Simulation summary

Formula  Symmetry  Method  Volume of the unit cell [Å³]  Number of atoms in the cell
Re₄SSeTe₆  P3m1, No. 156  rev-vdW-DF2  286.4  12